Computed values

Compound  Space group  Theory  Result
RhAu₂Zn₈  No. 12  r2SCAN  average volume per atom 15.4 A^3/atom
Zr5Ni4Al  P4/m  PBEsol  calculated electronic band gap 0.00 eV
YTaPd₆  No. 123  r2SCAN  average interband dielectric loss factor ε″ over the 800–2500 nm band 19
TlTbSe₂  No. 166  r2SCAN  electron density-of-states effective mass 3.41 m₀; hole density-of-states effective mass 0.31 m₀; minimum energy separation to the next conduction band for states near the CBM 0.14 eV; minimum directional electron effective mass 0.50 m₀; m*e along the heaviest axis 6.27 m₀; splitting between the spin-up and spin-down conduction band minima 0.00 eV